Ag2Cl3Cs (Cmcm) by r2SCAN meta-GGA => unit cell volume (24 atoms) 740.4 Å³, volume per atom 30.85 Å³
Ba2Ca2OP2 (I4/mmm) by DFT (PBEsol) => unit cell volume (Z = 2) 348.3 Å³, volume per atom 24.88 Å³
C2CoLa (P4/nmm) by MACE-MPA-0 (machine-learned potential) => unit cell volume (8 atoms) 103.6 Å³
Cu3InO6Sc2 (C2/m) by DFT-LDA => unit cell volume 303.7 Å³, number of atoms in the cell 24
As4Ca2Ir3 (P4mm) by DFT-LDA => unit cell volume (9 atoms) 164.2 Å³
infinite-layer CuO2Sr by optB88-vdW => unit cell volume (Z = 1) 53.69 Å³, volume per atom 13.42 Å³
barium tritelluride (P-42_1m) by DFT (PBEsol) => unit cell volume 264.2 Å³, number of formula units Z 2
K2Nb3O6 (P6_3/mcm) by r2SCAN meta-GGA => unit cell volume (Z = 2) 300.7 Å³
In6Rh4Sc3Ti3 (Amm2) by GAM => unit cell volume 616.2 Å³, number of atoms in the cell 32
AuCu4 (Immm) by PET-OMat-S (machine-learned potential) => unit cell volume (Z = 2) 131.1 Å³
CuGaZr (P6_3/mmc) by optB88-vdW => unit cell volume 100.1 Å³, number of atoms in the cell 6, volume per atom 16.69 Å³
anti-Ruddlesden-Popper Ca4OSb2 (I4/mmm) by PBEsol+D4+SOC => unit cell volume (Z = 2) 341.6 Å³, volume per atom 24.40 Å³
B4Os3Sc (Cmcm) by r2SCAN meta-GGA => unit cell volume (32 atoms) 341.4 Å³, volume per atom 10.67 Å³
diberyllium boride (I4/mcm) by r2SCAN meta-GGA => unit cell volume (Z = 4) 86.04 Å³
AsGa4P2Sb (P3m1) by AM05 => unit cell volume (8 atoms) 182.6 Å³, volume per atom 22.82 Å³
Ta7V12WS38 (P3) by r2SCAN meta-GGA => unit cell volume (Z = 1) 1129 Å³
Co3Fe2Pt3 (Fmmm) by r2SCAN meta-GGA => unit cell volume 419.7 Å³, number of atoms in the cell 32
half-Heusler ScAuSn (F-43m) by r2SCAN meta-GGA => unit cell volume 270.1 Å³, number of atoms in the cell 12, volume per atom 22.51 Å³
Co2Ge4IrNi (P4/mmm) by DFT (PBEsol) => unit cell volume 101.2 Å³, number of formula units Z 1, volume per atom 12.64 Å³
BrClTl2 (R-3m) by PET-OMat-S (machine-learned potential) => unit cell volume (hexagonal axes) 440.6 Å³, number of formula units Z 3, volume per atom 36.72 Å³
Cl8TaY (P2) by DFT-LDA => unit cell volume (10 atoms) 252.1 Å³
HfN6W5 (P-31m) by r2SCAN meta-GGA => unit cell volume 123.6 Å³, number of formula units Z 1
Ag2Ge2Sr (I4/mmm) by DFT-LDA => unit cell volume 201.4 Å³, number of formula units Z 2
C4Si3Ti (R3m) by r2SCAN meta-GGA => unit cell volume (hexagonal axes) 252.0 Å³, number of atoms in the cell 24, volume per atom 10.50 Å³
AgHgSr (Pnma) by r2SCAN meta-GGA => unit cell volume 323.5 Å³, number of formula units Z 4, volume per atom 26.96 Å³
CaPb2S3SnTe (Pm) by r2SCAN meta-GGA => unit cell volume (Z = 1) 223.3 Å³, volume per atom 27.91 Å³
potassium trifluorochromate(II) (P4/mmm) by r²SCAN+U => unit cell volume 72.65 Å³, number of atoms in the cell 5
TaNbP2 (Imm2) by DFT (PBEsol) => unit cell volume 124.8 Å³, number of formula units Z 2
TlAlBi2 (P4/mmm) by SCAN => unit cell volume 113.3 Å³, number of atoms in the cell 4, volume per atom 28.33 Å³
Ba2NaO4Sc (P4/mmm) by r2SCAN meta-GGA => unit cell volume (8 atoms) 149.5 Å³
Al2Mg2N5Sb (P1) by r²SCAN+rVV10 => unit cell volume 241.2 Å³, number of formula units Z 2
MgCd2ZnTe4 (Cm) by MACE-MPA-0 (machine-learned potential) => unit cell volume 552.1 Å³, number of formula units Z 2